DFT results

DFT (r2SCAN) predicts that hexagonal Sr3O(O2)3 (#193) has a total spin moment per formula unit of 2.0 μB.

DFT (r2SCAN) predicts that EuCo2P2 (I4/mmm) has a total spin moment per formula unit of 8.15 μB.

BEEF-vdW gives tetragonal Pt4Ni (#87) a M_tot of 1.73 μB per formula unit.

hybrid DFT (HSE06) predicts that Sr3InP3 (Pnma) has a magnetic moment per formula unit of 0.00 μB.

PBEsol+SOC predicts that orthorhombic U2TlSe6 (#71) (remark: other calculations of this phase find no net moment) has a magnetic moment per formula unit of 2.71 μB.

PW91 predicts that CuCoNiAl (F-43m) (remark: not the ground state) has a M_tot of 1.08 μB per formula unit.

r²SCAN+U+rVV10 predicts that RbBiCo2Cl8 (R-3) has a net moment of 0.00 μB/formula unit.

DFT (r2SCAN) gives triclinic Ag2Nb3O9 (#1) a total spin moment per formula unit of 1.00 μB.

rev-vdW-DF2+SOC gives trigonal Ce2GeBr2 (#164) (remark: another spin order may be lower) a M_tot of 1.71 μB per formula unit.

hybrid DFT (HSE06) predicts that cubic NiIr7 (#225) has a magnetic moment of 3.12 μB/formula unit.

DFT (r2SCAN) gives orthorhombic LiB4 (#65) a magnetic moment of 0.00 μB/formula unit.

r²SCAN+rVV10 gives La5Sn3 (P63/mcm) a net magnetic moment per f.u. of 2.9 μ_B.

r²SCAN+rVV10 gives orthorhombic RbCuTe (#63) a magnetic moment of 0.00 μB/formula unit.

DFT (r2SCAN) gives tetragonal CoPdAs (#129) a total spin moment per formula unit of 0.00 μB.

vdW-DF-cx gives orthorhombic ThCu3 (#63) a net magnetic moment of 0.00 μB/formula unit.

r²SCAN+rVV10 gives CsBeCl3 (Amm2) a net magnetic moment of 0.00 μB per formula unit.

DFT (r2SCAN) predicts that Sr4Si4C3 (P21) has a total spin moment of 0.00 μB/formula unit.

DFT (r2SCAN) gives Ca2TaTe4 (P1) a net moment per formula unit of 0.00 μB.

HSEsol predicts that orthorhombic ZnAlSbTe (#25) has a net magnetic moment per f.u. of 0.00 μ_B.

r²SCAN+rVV10 predicts that trigonal DyAl2Si2 (#164) (remark: 4f moments left out) has a total magnetic moment of 0.00 μB/formula unit.

r²SCAN+rVV10 predicts that cubic Cs2LiRhCl6 (#225) has a magnetic moment of 0.00 μB/formula unit.

DFT (r2SCAN) gives monoclinic FeTaTeSe2 (#6) (remark: not the ground state) a magnetic moment of 2.96 μB per formula unit.

r²SCAN+rVV10 predicts that orthorhombic Cs2CdTe2 (#72) has a net moment of 0.00 μB/formula unit.

DFT (r2SCAN) predicts that AgPS3 (C2/m) has a magnetic moment of 0.00 μB/formula unit.

DFT (PBE) gives monoclinic KBOS (#5) a total spin moment of 0.00 μB/formula unit.

DFT (r2SCAN) gives rhombohedral Na3Pu3SnS8 (#166) a net magnetic moment per f.u. of 14.94 μ_B.

DFT (r2SCAN) gives half-Heusler YNiSb a total spin moment of 0.00 μB per formula unit.

DFT (PBEsol) gives tetragonal FeAu2Cu (#123) (remark: another spin order may be lower) a magnetic moment per formula unit of 2.92 μB.

DFT (r2SCAN) gives tetragonal LaIr5Pd2Ga9 (#107) a magnetic moment per formula unit of 0.00 μB.

DFT (r2SCAN) predicts that Tl2SnSe4 (P21/c) has a net moment of 0.00 μB/formula unit.

MS2 predicts that trigonal CoNiCl6 (#162) (remark: another spin order may be lower) has a M_tot of 1.00 μB per formula unit.

r²SCAN+U gives rhombohedral RbNi2AlO6 (#148) a magnetic moment of 0.00 μB/formula unit.